Computed values

BaGe7P12 (space group R-3) by r2SCAN meta-GGA → dE_g/dT due to thermal expansion at room temperature -0.01 meV/K, zero-point lattice expansion (ZPLE) contribution to the band gap ZPR -2 meV, lattice-expansion term of the band-gap renormalisation at room temperature -4 meV
Ge4Te3Se (space group R3m) by r2SCAN meta-GGA → dE_g/dT due to thermal expansion at room temperature -0.02 meV/K, zero-point lattice expansion (ZPLE) contribution to the band gap ZPR -4 meV, lattice-expansion term of the band-gap renormalisation at room temperature -7 meV
zinc-blende BeTe by r2SCAN meta-GGA → dE_g/dT due to thermal expansion at room temperature 0.05 meV/K, zero-point lattice expansion (ZPLE) contribution to the band gap ZPR 19 meV, lattice-expansion term of the band-gap renormalisation at room temperature 26 meV
B4C (space group Cm) by r2SCAN meta-GGA → dE_g/dT due to thermal expansion at room temperature 0.01 meV/K, zero-point lattice expansion (ZPLE) contribution to the band gap ZPR 11 meV, lattice-expansion term of the band-gap renormalisation at room temperature 12 meV
Ag2CdS3SiTe (space group Cm) by r2SCAN meta-GGA → (∂Eg/∂T)_V at room temperature -0.32 meV/K, electron-phonon zero-point renormalization of the band gap (fixed lattice) -74 meV, constant-volume vibrational band-gap renormalisation at room temperature -141 meV
Mg6S5Se (space group C2/m) by r2SCAN meta-GGA → slope of Eg(T) at room temperature -0.51 meV/K, zero-point renormalization of the band gap -208 meV, ΔEg at room temperature relative to the static-lattice gap -292 meV, change in band gap from 0 to 300 K -84 meV, average high-frequency dielectric constant ε∞ 5.00
bulk Janus 3R-MoSSe by r2SCAN meta-GGA → (∂Eg/∂T)_V at room temperature -0.19 meV/K, electron-phonon zero-point renormalization of the band gap (fixed lattice) -36 meV, constant-volume vibrational band-gap renormalisation at room temperature -72 meV
hexagonal InO3Y (space group P63cm) by r2SCAN meta-GGA → slope of Eg(T) at room temperature -0.67 meV/K, zero-point renormalization of the band gap -409 meV, ΔEg at room temperature relative to the static-lattice gap -511 meV, change in band gap from 0 to 300 K -102 meV, average high-frequency dielectric constant ε∞ 4.10